Computed values

At the r2SCAN meta-GGA level, a (110)-oriented tetragonal Ti<sub>3</sub>Pt<sub>5</sub> surface in #123 (t<sub>film</sub> = 4.7 Å) shows a mean nearest-neighbor separation of 2.532 Å, a z<sub>max</sub> − z<sub>min</sub> of the slab's atomic positions of 2.287 Å and a separation of the closest pair of atoms of 2.488 Å. At the r2SCAN meta-GGA level, hexagonal gadolinium scandate in #185 (remark: the magnetic order is undecided) shows a maximum magnetic moment on an individual atom of 6.86 μB, a μ_0M_s of 0.40 T and an E(lowest non-FM order) − E(FM) of -4 meV per magnetic atom.